[DFT (r2SCAN)] AgSn (space group I41/amd): electronic DOS in a window of about ±0.2 eV centered on the Fermi energy = 0.335 states/eV per atom, mean magnitude of the group velocity on the Fermi surface = 10.58 10⁵ m/s, intraband plasma frequency ωp (isotropic average) = 7.114 eV, free-carrier plasma energy in the ab plane = 6.845 eV, free-carrier plasma energy in the c direction = 7.624 eV, direction-averaged ρλ = 11.10 10⁻¹⁶ Ω m²
[MACE-MPA-0 (machine-learned potential)] Ca2Ba2SiGeSe8 (space group Pm, #6): formation energy from the elements = -1.35 eV atom⁻¹
[DFT (r2SCAN)] beta-Ga2O3 (space group C2/m, #12): lattice parameter a = 12.28 Å, cell parameter along the b axis = 3.048 Å, unit-cell parameter c = 5.828 Å, crystal density = 5.876 g/cm^3, average nearest-neighbour interatomic distance = 1.868 Å, β (conventional cell) = 103.8 degrees; vs lab value: a = 4.982, c = 13.433 Å (298 K, on the paper's own axes), density 5.88 g/cm³ (β, X-ray density)
[r2SCAN+rVV10] Ba2HgSb2 (space group Cmc21): B/G = 1.92, compressional wave velocity = 2.96 km s⁻¹, transverse wave speed cT = 1.64 km s⁻¹, average sound speed v_avg = 1.83 km s⁻¹, ΘD = 163 K, κph,min = 0.31 W/(m K)
[DFT (r2SCAN)] Sr3PBr3 (space group Pm-3m, #221): conduction-band effective mass = 0.42 m0
[DFT (r2SCAN)] In2ZnSr4 (space group R-3m, #166): resistivity–mean free path product along the worst axis = 42.5 ×10⁻¹⁶ Ω m², spin polarization of the current = -16 %
[DFT (r2SCAN)] Ag4ZnF6 (space group P4/mnc): electron effective mass in the ab plane = 0.47 m0, electron mass parallel to the c-axis = 0.45 m0
[r2SCAN+rVV10 shifted to the HSE06 gap] NpAgCl6 (space group R-3, #148): static refractive index n(0) = 2.27, ε_inf = 5.17, refractive index at a wavelength of 589 nm = 2.29, Δn(λ → ∞) = 0.029, 589 nm birefringence = 0.272, direct optical absorption onset E_onset at 1 μm⁻¹ = 1.66 eV
[DFT (r2SCAN)] GaCd2Pt3 (space group R-3m, #166): 450 nm reflectance = 52 %, 550 nm reflectance = 59 %, 633 nm reflectance = 59 %, 650 nm reflectance = 59 %
[DFT (r2SCAN)] Zr6Ge2B (space group P-62m): abs(CQ) for B = 0.815 MHz, highest nuclear quadrupole resonance frequency of boron = 0.408 MHz
[DFT (r2SCAN)] Al4Pt3PdBa2 (space group P-4m2, #115): average Ba Bader charge = 1.25 e, average Pd Bader charge = -1.39 e, average Pt Bader charge = -2.55 e, average Al Bader charge = 1.63 e
[hybrid DFT (HSE06)] GaIn8Pt3 (111) (space group Pm-3m, #221), 11.1 Å thick layer: calculated energy gap = 0.00 eV
[r2SCAN+rVV10 with HSE06 band edges] SmSF(001) on top of InP(100) (remark: 4f levels left out): valence-band edge of SmSF above that of InP = -1.83 eV, conduction-band edge of SmSF above that of InP = -1.18 eV
[r2SCAN + spin-orbit coupling] BaSb (space group P-62m, #189) (remark: The undoped crystal's own electrons and holes change the coefficient by 10 μV/K or more up to 10¹⁹ per cm³ at 600 K and up to 10²⁰ at 900 K, and the second set's often at heavier doping and lower temperature too. Those values, of which some even have their sign reversed, hang on the gap, and on giving electrons and holes the same relaxation time. r2SCAN usually makes a gap too narrow. HSE06 gives these bands a gap of 0.50 eV): intrinsic conductivity per unit relaxation time (σ/τ) at T = 300 K = 0.0077 ×10¹⁸ per Ω m s, intrinsic conductivity per unit relaxation time (σ/τ) at T = 600 K = 0.36 ×10¹⁸ per Ω m s, intrinsic conductivity per unit relaxation time (σ/τ) at T = 900 K = 1.8 ×10¹⁸ per Ω m s
[r2SCAN+rVV10 shifted to the HSE06 gap] AuCsI2Br2 (space group P21/c, #14): static refractive index n(0) = 2.46, ε_inf = 6.05, refractive index at a wavelength of 589 nm = 2.56, Δn(λ → ∞) = 0.275, 589 nm birefringence = 1.479, direct optical absorption onset E_onset at 1 μm⁻¹ = 1.75 eV
[GW (G₀W₀@r2SCAN)] Ba2InO3Br (space group P4/nmm): calculated energy gap = 3.70 eV
[DFT (r2SCAN)] BaTeS2O8 (space group C2/m, #12): EFG tensor eigenvalue Vzz for Ba = -10.2 ×10²¹ V/m², quadrupole asymmetry parameter for barium = 0.84, abs(CQ) for Ba = 58.1 MHz, highest nuclear quadrupole resonance frequency of barium = 32.2 MHz, EFG tensor eigenvalue Vzz for Te = -202 ×10²¹ V/m², quadrupole asymmetry parameter for tellurium = 0.03
[r2SCAN and PBEsol+U] MnCu2GeS4 (space group Pmn21, #31): maximum longitudinal piezoelectric modulus e = 0.23 C/m2, effective d33 along the optimum direction = 2.7 pC/N, maximum shear piezoelectric response d_shear = 3.8 pC/N, abs(dh) = 0.4 pC/N, maximum longitudinal g coefficient = 26.9 mV m/N, max. coupling kt² = 0.4 %
[DFT (r2SCAN)] CaCoIr2Ga4 (space group R-3m): magnitude of ms(Co) with SOC = 1.25 μ_B
[DFT (r2SCAN)] Zn3IrNi2La3 (space group P-62m, #189): formation energy from the elements = -0.43 eV atom⁻¹
[DFT-PBEsol] Pt2TiZrSi2 (space group P-4m2, #115), -2.4% (100) biaxial strain: lowest zone-centre optic mode frequency (negative when imaginary) = 102.8 1/cm
[RPA@r2SCAN] SiTe2 (space group P63/mmc): formation energy from the elements = 0.29 eV atom⁻¹
[r2SCAN+rVV10] amorphous Hf53Al34Sr13 oxynitride with 46% N (remark: a learned potential made the glass): optical relative permittivity ε_opt = 4.72, static permittivity εs = 17.7
[DFT (r2SCAN)] ZnTiZr2C (space group P4/mmm, #123): formation energy from the elements = -0.52 eV atom⁻¹